First-principles data

* CoRu (Pmma): r2SCAN meta-GGA S_vib at 50 K 2.6 J/(mol K), S_vib at 100 K 14.4 J/(mol K), S_vib at 200 K 39.2 J/(mol K), S_vib at 298 K 56.8 J/(mol K), S_vib at 600 K 90.2 J/(mol K), S_vib at 1000 K 115.4 J/(mol K)
* tetragonal ordered Mg0.5Zn0.5S (P-4m2): r2SCAN meta-GGA S_vib at 50 K 4.8 J/(mol K), S_vib at 100 K 16.0 J/(mol K), S_vib at 200 K 37.8 J/(mol K), S_vib at 298 K 54.6 J/(mol K), S_vib at 600 K 87.2 J/(mol K), S_vib at 1000 K 112.2 J/(mol K)
* monoclinic BaCr4S7 (P2_1/c): r2SCAN meta-GGA S_vib at 50 K 29 J/(mol K), S_vib at 100 K 92 J/(mol K), S_vib at 200 K 224 J/(mol K), S_vib at 298 K 325 J/(mol K), S_vib at 600 K 522 J/(mol K), S_vib at 1000 K 672 J/(mol K)
* cubic dicalcium nitride hydride (Ca2NH) (Fd-3m): r2SCAN meta-GGA S_vib at 50 K 2.8 J/(mol K), S_vib at 100 K 15.2 J/(mol K), S_vib at 200 K 46.0 J/(mol K), S_vib at 298 K 73.2 J/(mol K), S_vib at 600 K 132.4 J/(mol K), S_vib at 1000 K 180.8 J/(mol K)
* huntite-type thulium aluminium borate (TmAl3(BO3)4): r2SCAN meta-GGA S_vib at 50 K 10 J/(mol K), S_vib at 100 K 42 J/(mol K), S_vib at 200 K 136 J/(mol K), S_vib at 298 K 236 J/(mol K), S_vib at 600 K 484 J/(mol K), S_vib at 1000 K 708 J/(mol K)
* Y3Rh3Ga8 (Immm): r2SCAN meta-GGA S_vib at 50 K 46 J/(mol K), S_vib at 100 K 169 J/(mol K), S_vib at 200 K 365 J/(mol K), S_vib at 298 K 494 J/(mol K), S_vib at 600 K 732 J/(mol K), S_vib at 1000 K 910 J/(mol K)
* monoclinic zirconium trisulphide (ZrS3) (P2_1/m): r²SCAN+rVV10 S_vib at 50 K 7.2 J/(mol K), S_vib at 100 K 28.4 J/(mol K), S_vib at 200 K 71.6 J/(mol K), S_vib at 298 K 104.8 J/(mol K), S_vib at 600 K 169.6 J/(mol K), S_vib at 1000 K 219.6 J/(mol K)
* monoclinic SrMg3Si2 (C2/m): r2SCAN meta-GGA S_vib at 50 K 13.2 J/(mol K), S_vib at 100 K 51.6 J/(mol K), S_vib at 200 K 124.8 J/(mol K), S_vib at 298 K 177.6 J/(mol K), S_vib at 600 K 277.2 J/(mol K), S_vib at 1000 K 352.8 J/(mol K)
* tetragonal Sr2NiRhO6 (I4/m): r²SCAN+U S_vib at 50 K 16 J/(mol K), S_vib at 100 K 61 J/(mol K), S_vib at 200 K 153 J/(mol K), S_vib at 298 K 227 J/(mol K), S_vib at 600 K 382 J/(mol K), S_vib at 1000 K 505 J/(mol K)
* tetragonal AgIn2SbTe2 (I-4m2): r²SCAN+rVV10 S_vib at 50 K 66.0 J/(mol K), S_vib at 100 K 135.0 J/(mol K), S_vib at 200 K 226.2 J/(mol K), S_vib at 298 K 283.8 J/(mol K), S_vib at 600 K 387.0 J/(mol K), S_vib at 1000 K 463.2 J/(mol K)
* rhombohedral ordered BaSe0.5S0.5 (R-3m): r²SCAN+rVV10 S_vib at 50 K 12.8 J/(mol K), S_vib at 100 K 35.0 J/(mol K), S_vib at 200 K 65.2 J/(mol K), S_vib at 298 K 84.2 J/(mol K), S_vib at 600 K 118.6 J/(mol K), S_vib at 1000 K 144.0 J/(mol K)
* orthorhombic V2B3 (Cmcm): r2SCAN meta-GGA S_vib at 50 K 0.5 J/(mol K), S_vib at 100 K 5.5 J/(mol K), S_vib at 200 K 27.5 J/(mol K), S_vib at 298 K 53.0 J/(mol K), S_vib at 600 K 119.0 J/(mol K), S_vib at 1000 K 177.5 J/(mol K)
* RhSi (Pnma): r2SCAN meta-GGA S_vib at 50 K 2.6 J/(mol K), S_vib at 100 K 12.0 J/(mol K), S_vib at 200 K 32.6 J/(mol K), S_vib at 298 K 49.0 J/(mol K), S_vib at 600 K 81.4 J/(mol K), S_vib at 1000 K 106.2 J/(mol K)
* InSbSe (Pm): r²SCAN+rVV10 S_vib at 50 K 26.7 J/(mol K), S_vib at 100 K 57.9 J/(mol K), S_vib at 200 K 102.0 J/(mol K), S_vib at 298 K 130.5 J/(mol K), S_vib at 600 K 181.8 J/(mol K), S_vib at 1000 K 219.6 J/(mol K)
* Ba2TaN3 (C2/c): r2SCAN meta-GGA S_vib at 50 K 24.0 J/(mol K), S_vib at 100 K 64.8 J/(mol K), S_vib at 200 K 129.6 J/(mol K), S_vib at 298 K 175.8 J/(mol K), S_vib at 600 K 269.4 J/(mol K), S_vib at 1000 K 343.2 J/(mol K)
* tetragonal AgCuHgGeS4 (I-4): r2SCAN meta-GGA S_vib at 50 K 55.2 J/(mol K), S_vib at 100 K 119.2 J/(mol K), S_vib at 200 K 220.0 J/(mol K), S_vib at 298 K 289.6 J/(mol K), S_vib at 600 K 423.2 J/(mol K), S_vib at 1000 K 524.0 J/(mol K)